Simulation summary

With DFT (r2SCAN), we obtain for Cu₃PtPd₂ (Cmmm, No. 65) a mean net atomic charge of Pd from Bader analysis of -0.23 e, a mean net atomic charge of Pt from Bader analysis of -0.47 e and a mean net atomic charge of Cu from Bader analysis of 0.31 e.
With r2SCAN shifted to the HSE06 gap, we obtain for SrCa4Cu2N4 (P4/ncc) a long-wavelength index of refraction of 2.47, a clamped-ion dielectric permittivity ε(∞) of 6.11, an index of refraction at 589 nm of 2.69, a long-wavelength birefringence of 0.236, a birefringence Δn at 589 nm of 0.505 and a direct absorption edge (α = 1 μm⁻¹) of 1.36 eV.
Calculations on CsB₅O₈ (cesium pentaborate) (Pnma, No. 62) with DFT (r2SCAN) yield an effective hole mass along the crystallographic c axis of 5.0 m0, a mh* along a of 6.5 m0 and a mh* (∥ b) of 7.4 m0.
Calculations on Ga₂B₆N₅P₃ (P3m1, No. 156) with DFT (r2SCAN) yield an atomic volume of 9.5 A^3/atom.
With DFT (r2SCAN), we obtain for InMg₃ (I4/mmm, No. 139) a reflectivity (450 nm) of 86 %, a reflectivity (550 nm) of 85 %, a reflectivity (633 nm) of 87 % and a reflectivity (650 nm) of 87 %.
Calculations on Al_{Ga} in half-Heusler GaPtTa (Δμ at the growth limit of lowest defect ΔHf) with r2SCAN with HSE06 band edges yield a defect formation energy of the 0 charge state for EF at the valence band edge of 0.07 eV.
Calculations on In_{Hf} in melt-quenched amorphous Al₂HfO₅ (site-averaged) with DFT (r2SCAN) (remark: the same calculation in HSE06 failed its lab check; a learned potential made the glass) yield an acceptor level (-/0) above Ev of 0.47 eV, a double acceptor level (2-/-) above Ev of 4.42 eV, a triple acceptor level (3-/2-) above Ev of 3.28 eV and a transition level (3-/-) above Ev of 3.85 eV.
Calculations on InLaS₂ (Pmma, No. 51) with DFT (r2SCAN) yield a crystal density of 5.173 g/cm3, an average nearest-neighbour interatomic distance of 2.890 Å, a unit-cell edge length a of 6.113 Å, a cell length b of 5.566 Å, a cell parameter along the c axis of 5.998 Å and a mean In-site bond distance (CN = 2) of 2.866 Å.
Calculations on Ga₂AuBa₈ (C2/m, No. 12) with DFT (r2SCAN) yield an atomic volume of 43.5 A^3/atom.
With DFT (r2SCAN), we obtain for Ga₃Pt₄Sr₂P (P4̄m2, No. 115) an imaginary part of the interband dielectric function at 0.5 eV of 38, an imaginary part of the interband dielectric function at 0.75 eV of 42, an imaginary part of the interband dielectric function at 1 eV of 30, an imaginary part of the interband dielectric function at 1.25 eV of 32, an imaginary part of the interband dielectric function at 1.5 eV of 30 and an imaginary part of the interband dielectric function at 2 eV of 16.
Calculations on electrons as charge carriers in CuGaS₂ (copper gallium sulfide) (Pmn2₁, No. 31) with HSE06 + spin-orbit coupling yield a maximum S²σ/τ at 600 K for abs(S) ≥ 100 μV/K of 4.5 ×10¹⁰ W/(m K² s) and a maximum S²σ/τ at 900 K for abs(S) ≥ 100 μV/K of 11 ×10¹⁰ W/(m K² s).
With DFT (r2SCAN), we obtain for InZnTi₄O₂ (P6̄m2, No. 187) a L* of 80, a redness (a*) of -1, a colour coordinate b* of 4 and a chroma (C*ab) of 4.
Calculations on Au₅Y (F4̄3m, No. 216) with hybrid DFT (HSE06) yield a lowest optical-branch frequency at the BZ center (negative for an imaginary mode) of 17.75 1/cm.
With DFT (r2SCAN), we obtain for RhFe₃Sc₂ (P6₃/mmc, No. 194) an imaginary part of the interband dielectric function at 0.5 eV of 54, an imaginary part of the interband dielectric function at 0.75 eV of 72, an imaginary part of the interband dielectric function at 1 eV of 48, an imaginary part of the interband dielectric function at 1.25 eV of 41, an imaginary part of the interband dielectric function at 1.5 eV of 33 and an imaginary part of the interband dielectric function at 2 eV of 18.
Calculations on Y2Fe5Co12 (R-3m) with DFT (r2SCAN) yield a magnetization M of 1.73 μB per atom.
With r2SCAN+rVV10, we obtain for Sb2O3 (C2/m) a C11 of 39.3 GPa, a C12 of -0.9 GPa, a C13 of 6.1 GPa, a C22 of 176 GPa, a C23 of 17.5 GPa and a C33 of 50.4 GPa.
With DFT (r2SCAN), we obtain for Y2AgGa (Amm2) a formation energy per atom of -0.50 eV atom⁻¹.
Calculations on Sn₃TeS₂Se₃ (P3m1, No. 156) with r2SCAN+D3(BJ) yield a crystal density of 5.539 g/cm3, an average nearest-neighbour interatomic distance of 2.696 Å, a unit-cell edge length a of 3.807 Å, a cell parameter along the c axis of 18.75 Å and a mean Sn-site bond distance (CN = 6) of 2.708 Å.
With DFT (r2SCAN), we obtain for Er on top of AlAs(110) a specific interfacial energy of -2.72 J/m2.
Calculations on AuAg₄Sr (F4̄3m, No. 216) with DFT (r2SCAN) yield an electron occupation of the 4d subshell per silver atom of 9.9, a DOS-weighted average of E − EF over occupied Ag 4d states of -5.07 eV, an electron occupation of the 5d subshell per gold atom of 9.9 and a DOS-weighted average of E − EF over occupied Au 5d states of -4.02 eV.
Calculations on C14H15Br2NO (P-1) with r2SCAN+rVV10 shifted to the HSE06 gap yield a direct absorption edge (α = 1 μm⁻¹) of 4.93 eV, a computed optical absorption onset relative to Eg of 0.15 eV, a direct absorption edge (α = 10 μm⁻¹) of 5.15 eV, a direct contribution to the absorption coefficient at 589 nm of 0.00 per μm and an ideal solar cell efficiency for a 0.5 μm thick absorber with direct absorption only of 0.0 %.
Calculations on In₃VHf₄ (P4/mmm, No. 123) with r2SCAN + spin-orbit coupling yield a vanadium orbital moment m_orb for S ∥ c of -0.125 μB and a local orbital moment on V for spin quantisation along the a axis of -0.105 μB.
With DFT (r2SCAN), we obtain for Ce₅Cm₃N₈ (R3̄m, No. 166) a net magnetic moment of 0.00 μB per formula unit.
With DFT (r2SCAN), we obtain for Cs2LiLa(BO3)2 (Pbcm) a me* (DOS) of 1.1 m0, an effective density of states for electrons at T = 300 K of 2.8e+19 cm⁻³, a splitting between the lowest and second-lowest conduction bands of 0.04 eV, a mh of 3.2 m0, a DOS effective mass m*_DOS (holes) of 3.5 m0 and a valence band effective density of states Nv at 300 K of 1.6e+20 cm⁻³.